Formula  Symmetry  Theory  Remark  Result
BaYAuSe3  Cmcm  r2SCAN + SOC  -  Seebeck coefficient at zero doping and 900 K with 1/τ(E) ∝ DOS(E) 179 uV/K
BaPd(SO4)2  C2/m  r2SCAN + SOC  The undoped crystal's own electrons and holes change the coefficient by 10 μV/K or more up to 10¹⁸ per cm³ at 900 K, and the second set's often at heavier doping and lower temperature too. Those values hang on the gap, and on giving electrons and holes the same relaxation time. r2SCAN usually makes a gap too narrow. HSE06 gives these bands a gap of 3.32 eV; The holes are so heavy that they may hop rather than move in bands, which the calculation assumes  Seebeck coefficient at zero doping and 900 K with 1/τ(E) ∝ DOS(E) -735 uV/K
BiGeTe3  P-31m  HSE06 + SOC  -  Seebeck coefficient at zero doping and 300 K with 1/τ(E) ∝ DOS(E) -130 uV/K; Seebeck coefficient at zero doping and 600 K with 1/τ(E) ∝ DOS(E) -102 uV/K; Seebeck coefficient at zero doping and 900 K with 1/τ(E) ∝ DOS(E) -83 uV/K
arsenopyrite-type RhSb2  -  HSE06 + SOC  -  Seebeck coefficient at zero doping and 300 K with 1/τ(E) ∝ DOS(E) 26 uV/K; Seebeck coefficient at zero doping and 600 K with 1/τ(E) ∝ DOS(E) 59 uV/K; Seebeck coefficient at zero doping and 900 K with 1/τ(E) ∝ DOS(E) 60 uV/K
Ta2PdSe2S4  C2/m  r2SCAN + SOC  The undoped crystal's own electrons and holes change the coefficient by 10 μV/K or more up to 10²⁰ per cm³ at 300 K, up to 10²⁰ at 600 K and up to 10²¹ at 900 K, and the second set's often at heavier doping and lower temperature too. Those values, of which some even have their sign reversed, hang on the overlap, and on giving electrons and holes the same relaxation time. r2SCAN can close a real gap. HSE06 gives these bands no gap  Seebeck coefficient at zero doping and 300 K with 1/τ(E) ∝ DOS(E) 11 uV/K; Seebeck coefficient at zero doping and 600 K with 1/τ(E) ∝ DOS(E) 37 uV/K; Seebeck coefficient at zero doping and 900 K with 1/τ(E) ∝ DOS(E) 42 uV/K
TlDySe2  R-3m  HSE06  -  Seebeck coefficient at zero doping and 900 K with 1/τ(E) ∝ DOS(E) 925 uV/K
Ba5BiSbO2  P4/mmm  HSE06 + SOC  -  Seebeck coefficient at zero doping and 300 K with 1/τ(E) ∝ DOS(E) 47 uV/K; Seebeck coefficient at zero doping and 600 K with 1/τ(E) ∝ DOS(E) -67 uV/K; Seebeck coefficient at zero doping and 900 K with 1/τ(E) ∝ DOS(E) -112 uV/K
Na3AgO2  Ibam  r2SCAN + SOC  -  Seebeck coefficient at zero doping and 900 K with 1/τ(E) ∝ DOS(E) -678 uV/K
InSiTe3  P-31m  HSE06 + SOC  -  Seebeck coefficient at zero doping and 600 K with 1/τ(E) ∝ DOS(E) 212 uV/K; Seebeck coefficient at zero doping and 900 K with 1/τ(E) ∝ DOS(E) -57 uV/K
PdGeS  Pca21  r2SCAN + SOC  The undoped crystal's own electrons and holes change the coefficient by 10 μV/K or more up to 10¹⁸ per cm³ at 300 K, up to 10¹⁹ at 600 K and up to 10²⁰ at 900 K, and the second set's often at heavier doping and lower temperature too. Those values, of which some even have their sign reversed, hang on the gap, and on giving electrons and holes the same relaxation time. r2SCAN usually makes a gap too narrow. HSE06 gives these bands a gap of 0.46 eV  Seebeck coefficient at zero doping and 300 K with 1/τ(E) ∝ DOS(E) -431 uV/K; Seebeck coefficient at zero doping and 600 K with 1/τ(E) ∝ DOS(E) -239 uV/K; Seebeck coefficient at zero doping and 900 K with 1/τ(E) ∝ DOS(E) -167 uV/K
CdInPSe  R3m  HSE06 + SOC  -  Seebeck coefficient at zero doping and 900 K with 1/τ(E) ∝ DOS(E) -715 uV/K
Ba3ScTe5  P63/mcm  HSE06 + SOC  -  Seebeck coefficient at zero doping and 300 K with 1/τ(E) ∝ DOS(E) 10 uV/K; Seebeck coefficient at zero doping and 600 K with 1/τ(E) ∝ DOS(E) 25 uV/K; Seebeck coefficient at zero doping and 900 K with 1/τ(E) ∝ DOS(E) 32 uV/K